Q: What does r2SCAN+rVV10 give for CaLaTe2 (P63/mmc)?
A: The interband threshold energy E_ib is 0.59 eV, the α_s (opaque sample) is 70 %, the visible light transmittance of a 10 nm film is 69 %, the energy width ΔE of the hyperbolic window is 0.00 eV and the avg. Im ε_inter for λ from 800 to 2500 nm is 8.4.

Q: What does r²SCAN give for Ba2BiGaO6 (Fm-3m, cubic)?
A: The interband threshold energy E_ib is 0.42 eV, the α_s (opaque sample) is 84 %, the visible light transmittance of a 10 nm film is 81 % and the avg. Im ε_inter for λ from 800 to 2500 nm is 2.3.

Task: estimate the r2SCAN+U+rVV10 result for Br2Cl4CoK2 (C2/m, monoclinic).
Answer: interband threshold energy E_ib 0.40 eV, α_s (opaque sample) 78 %, visible light transmittance of a 10 nm film 89 %, energy width ΔE of the hyperbolic window 0.00 eV and avg. Im ε_inter for λ from 800 to 2500 nm 6.8

Q: What does r²SCAN give for CoSbSe (Pmn21, orthorhombic)?
A: The interband threshold energy E_ib is 0.70 eV, the α_s (opaque sample) is 52 %, the visible light transmittance of a 10 nm film is 20 %, the energy width ΔE of the hyperbolic window is 0.00 eV and the avg. Im ε_inter for λ from 800 to 2500 nm is 5.7.

Task: estimate the r²SCAN result for As2Ca2Cu (C2/m, monoclinic).
Answer: interband threshold energy E_ib 0.88 eV, α_s (opaque sample) 61 %, visible light transmittance of a 10 nm film 29 %, energy width ΔE of the hyperbolic window 0.00 eV and avg. Im ε_inter for λ from 800 to 2500 nm 2.3

Task: estimate the r2SCAN+U result for AlCa2MnO5 (Ima2, orthorhombic).
Answer: interband threshold energy E_ib 0.94 eV, α_s (opaque sample) 88 %, visible light transmittance of a 10 nm film 82 %, energy width ΔE of the hyperbolic window 0.00 eV and avg. Im ε_inter for λ from 800 to 2500 nm 0.92

Q: What does r²SCAN give for O6Ra3Tl2 (I4/mmm, tetragonal)?
A: The interband threshold energy E_ib is 0.91 eV, the α_s (opaque sample) is 83 %, the visible light transmittance of a 10 nm film is 76 %, the energy width ΔE of the hyperbolic window is 0.05 eV and the avg. Im ε_inter for λ from 800 to 2500 nm is 1.4.

Q: What does r2SCAN+rVV10 give for BaBi4Cl2O6 (I4/mmm, tetragonal)?
A: The interband threshold energy E_ib is 0.96 eV, the α_s (opaque sample) is 81 %, the visible light transmittance of a 10 nm film is 81 %, the energy width ΔE of the hyperbolic window is 0.00 eV and the avg. Im ε_inter for λ from 800 to 2500 nm is 0.81.